## hexagonal AlN (112̄0)/trigonal SiO₂ (101̄0) heterointerface
r²SCAN+rVV10 with HSE06 band edges results
valence band offset (AlN relative to SiO₂): 2.52 eV
conduction band offset (AlN relative to SiO₂): 0.30 eV

## TlC₃H₂S (space group P1̄)
r²SCAN results
stiffness matrix element C24: 1.6 GPa
stiffness matrix element C25: 1.0 GPa
stiffness matrix element C26: 0.9 GPa
stiffness matrix element C34: 6.1 GPa
stiffness matrix element C35: 4.8 GPa
stiffness matrix element C36: 1.8 GPa

## AsHf₈Ni₄P₃ (space group Cm)
r²SCAN results
formation enthalpy: -0.99 eV/atom

## WCr3B4 (space group Imm2)
r²SCAN results
magnetic moment per atom: 0.00 μB/atom

## IrCu2O5 (space group C2/c), N substituting for O (2-fold site), 1 in 30
r²SCAN results
a: 9.612 Å
b lattice parameter: 5.358 Å
unit-cell parameter c: 6.987 Å
average bond length at the dopant site (2 nearest neighbors): 1.798 Å
volume change per atom: 0.051 %

## Ca₅MoN₅ (space group Pbcm)
r²SCAN results
modulus of elasticity in shear: 54.6 GPa
modulus of elasticity: 137 GPa
Poisson's ratio: 0.25
volumetric mass density: 3.47 g/cm3
bulk modulus: 91.1 GPa
universal anisotropy index (5G_V/GR + KV/KR − 6): 0.15

## Ca3Cu2Zn4 (space group C2/m)
r²SCAN results
stiffness matrix element C11: 66.8 GPa
stiffness matrix element C12: 43.5 GPa
stiffness matrix element C13: 32.6 GPa
stiffness matrix element C22: 92.6 GPa
stiffness matrix element C23: 41.2 GPa
stiffness matrix element C33: 77.4 GPa

## NiSnTe (space group Pmn21), 119Sn Mössbauer spectrum
r²SCAN results
Sn Mössbauer isomer shift with respect to CaSnO₃ or SnO₂: 2.28 mm/s
tin quadrupole splitting Δ: -1.38 mm/s
Vzz at the Sn nucleus: 15.9 ×10²¹ V/m²
EFG asymmetry parameter η at the Sn site: 0.55

## B₂O₆Rb₃Sc (space group Fd3̄m)
r²SCAN results
magnetic moment per atom: 0.00 μB/atom

## Ba₃S₄SnTe (space group Cmcm), K dopant on a Ba site (KBa), 8f site at (0, 0.35, 0.02)
r²SCAN+rVV10 with HSE06 band edges results
remark: further charges may be stable
luminescence band width at room temperature for capture of an electron by the defect with charge 0: 0.49 eV

## LiMg₂N₄Re (space group Pmn2₁), calculated at 600 K
r²SCAN results
lattice component of thermal conductivity (κl): 7.2 W m⁻¹ K⁻¹
isotope-pure lattice thermal conductivity (LTC): 7.2 W m⁻¹ K⁻¹
lattice thermal conductivity at a grain size of 100 nm: 5.1 W m⁻¹ K⁻¹
thermal diffusivity due to phonons: 2.4 mm²/s
CV: 2.95 MJ/(m³ K)
heat-capacity-weighted anharmonic linewidth (% of frequency): 2.9

## cubic double perovskite strontium gallium tantalate
r²SCAN results
∂Eg/∂p: 13.2 meV/GPa
computed slope of Eg versus the natural logarithm of volume: -2.42 eV
computed direct-gap volume deformation potential aV: -2.42 eV
bulk modulus: 183 GPa